Computed values

Ag2CdSiSSe3 [Cm]; HSE12; lowest ω$_{opt}$(Γ) (< 0 if imaginary) 37.12 cm⁻¹
MgSeO$_4$ [No. 82], -1.5% biaxial strain in the (001) plane; DFT-r2SCAN; lowest ω$_{opt}$(Γ) (< 0 if imaginary) 100.6 cm⁻¹; average high-frequency dielectric constant 2.124; directionally averaged long-wavelength refractive index 1.457; linear birefringence (e-ray index minus o-ray index) 0.008
RbNaS [No. 187]; DFT-PBEsol; lowest ω$_{opt}$(Γ) (< 0 if imaginary) 62.98 cm⁻¹
C$_6$H$_{10}$N$_2$O$_4$ [No. 72]; r²SCAN+D3(BJ); lowest ω$_{opt}$(Γ) (< 0 if imaginary) 68.07 cm⁻¹
LuScSb [No. 139]; DFT-r2SCAN; lowest ω$_{opt}$(Γ) (< 0 if imaginary) 68.48 cm⁻¹
TiNb$_2$MoN$_4$ [No. 25]; PET-OMAD-S (machine-learned potential); lowest ω$_{opt}$(Γ) (< 0 if imaginary) 184.8 cm⁻¹
In$_6$WO$_{12}$ [No. 148]; PET-OMat-S (machine-learned potential); lowest ω$_{opt}$(Γ) (< 0 if imaginary) 95.50 cm⁻¹
Cd$_3$Zn$_2$S$_3$Te$_2$ [No. 119]; DFT-PBEsol; lowest ω$_{opt}$(Γ) (< 0 if imaginary) 32.21 cm⁻¹
V$_4$WFe [No. 65]; DFT-PBEsol; lowest ω$_{opt}$(Γ) (< 0 if imaginary) 180.2 cm⁻¹
LuScGe$_2$O$_7$ [No. 5]; DFT-PBEsol; lowest ω$_{opt}$(Γ) (< 0 if imaginary) 67.88 cm⁻¹; average high-frequency dielectric constant 3.782; directionally averaged long-wavelength refractive index 1.945
AuAsO2 [P21/m], +0.8% biaxial strain in the (001) plane; DFT-r2SCAN (remark: doubtful: this method may have relaxed the cell to another structure than the given one); lowest ω$_{opt}$(Γ) (< 0 if imaginary) 66.83 cm⁻¹; average high-frequency dielectric constant 6.225
CuSn4 [Ccce]; MACE-MPA-0 (machine-learned potential); lowest ω$_{opt}$(Γ) (< 0 if imaginary) 24.08 cm⁻¹
Au2Ni4MnMgN2 [I4/mmm, no. 139], -3% biaxial strain in the (100) plane, other dimensions held; DFT-PBEsol (remark: not the ground state); lowest ω$_{opt}$(Γ) (< 0 if imaginary) 54.22 cm⁻¹
CuGaGe [F-43m]; DFT-PBEsol; lowest ω$_{opt}$(Γ) (< 0 if imaginary) 147.3 cm⁻¹; e-ph coupling constant 0.572; electronic MFP λ$_e$ (T = 300 K) 9.407 nm
TiVMo$_2$O$_6$ [No. 146], +3.6% biaxial strain in the (0001) plane; PET-OMat-S (machine-learned potential); lowest ω$_{opt}$(Γ) (< 0 if imaginary) 154.9 cm⁻¹
Al$_3$PSb$_2$ [No. 156], on the lattice of Ga3PSb2; DFT-HSE06; lowest ω$_{opt}$(Γ) (< 0 if imaginary) 50.19 cm⁻¹
K2AgOBr [P4/mmm], on the lattice of K2NaOBr; DFT-r2SCAN; lowest ω$_{opt}$(Γ) (< 0 if imaginary) 48.09 cm⁻¹
MgRhZn [No. 6]; DFT-PBEsol; lowest ω$_{opt}$(Γ) (< 0 if imaginary) 73.75 cm⁻¹; e-ph coupling constant 0.191; electronic MFP λ$_e$ (T = 300 K) 16.31 nm
Pd6CoAl2 [Fmmm]; MACE-MPA-0 (machine-learned potential) (remark: not the ground state); lowest ω$_{opt}$(Γ) (< 0 if imaginary) 93.99 cm⁻¹
SbNS$_2$F$_6$ [No. 12], at 2 GPa; r²SCAN+D3(BJ); lowest ω$_{opt}$(Γ) (< 0 if imaginary) 70.80 cm⁻¹
V2MoCr [Fm-3m], +0.75% uniaxial strain along [110]; MACE-MPA-0 (machine-learned potential); lowest ω$_{opt}$(Γ) (< 0 if imaginary) 242.8 cm⁻¹
GaAlB$_2$Sb$_4$ [No. 25], +3% biaxial strain in the (001) plane, other dimensions held; DFT-r2SCAN; lowest ω$_{opt}$(Γ) (< 0 if imaginary) 71.63 cm⁻¹
SrAuZnSi$_2$ [No. 119]; HSE12s; lowest ω$_{opt}$(Γ) (< 0 if imaginary) 65.55 cm⁻¹
PNO$_2$F$_6$ [No. 12]; optB88-vdW; lowest ω$_{opt}$(Γ) (< 0 if imaginary) 51.63 cm⁻¹